Calculated properties

Compound & Space group & System & Functional & Result & measured \\
\hline
orthorhombic Li$_4$K$_2$SbAs & Pmm2 & - & r²SCAN shifted to the HSE06 gap & calculated absorption edge offset above E$_g$ 0.65 eV; absorption threshold for vertical transitions at α = 10 μm⁻¹ 2.64 eV; direct absorption coefficient at 589 nm 2.2 per μm; ideal PCE at 0.5 μm absorber thickness (direct transitions only) 20.2 % & - \\
orthorhombic HfAsN & Cmcm & - & DFT (r2SCAN) & magnetic moment 0.0 μ_B/atom & - \\
WRh2Al & P4/mmm & +2% biaxial strain in the (100) plane & PBEsol+DMFT & largest long-lived d-shell local moment in the paramagnetic state 0.057 μB; largest equal-time local magnetic moment of any d shell 1.206 μB; m*/m$_{band}$ 1.062 & - \\
α-MoZnO$_4$ & - & - & DFT (r2SCAN) & second-order elastic constant C$_{24}$ 3.1 GPa; second-order elastic constant C$_{25}$ -1.7 GPa; second-order elastic constant C$_{26}$ 3.3 GPa; second-order elastic constant C$_{34}$ 8.0 GPa; second-order elastic constant C$_{35}$ -0.9 GPa; second-order elastic constant C$_{36}$ 2.1 GPa & - \\
VRh4Pt4 & I4/mmm & - & DFT (r2SCAN) & imaginary dielectric function ε$_2$ (interband only) at 0.5 eV 141; imaginary dielectric function ε$_2$ (interband only) at 0.75 eV 87; imaginary dielectric function ε$_2$ (interband only) at 1 eV 91; imaginary dielectric function ε$_2$ (interband only) at 1.25 eV 87; imaginary dielectric function ε$_2$ (interband only) at 1.5 eV 70; imaginary dielectric function ε$_2$ (interband only) at 2 eV 35 & - \\
Cu & Fm-3m & - & AM05 & bulk modulus B 176 GPa & bulk modulus = 131 GPa (approximate) \\
monoclinic C$_{14}$H$_{24}$N$_2$NiO$_{15}$P$_4$ & C2/c & - & DFT (r2SCAN) & highest spin magnetic moment among all atomic sites 1.687 μB & - \\
cubic YNaFr$_2$Cl$_6$ & Fm$\bar{3}$m & - & r²SCAN+rVV10 & E$_{hull}$ 0.0 meV/atom; mass per unit volume 4.18 g/cc; formation energy with SOC -2.522 eV atom⁻¹ & - \\